| crystal | symmetry | method | result |
|---|---|---|---|
| La3Ni3Bi intermetallic | P63/m | r²SCAN | magnitude of C_Q(Ni) 11.3 MHz; highest-frequency Ni NQR line 5.85 MHz; V_zz at the Bi nucleus -10.8 ×10²¹ V/m²; η of the EFG at Bi 0.00; magnitude of C_Q(Bi) 110 MHz; highest-frequency Bi NQR line 18.4 MHz |
| ZnAl4 intermetallic | I4/m | r²SCAN | magnitude of C_Q(Al) 1.38 MHz; highest-frequency Al NQR line 0.365 MHz |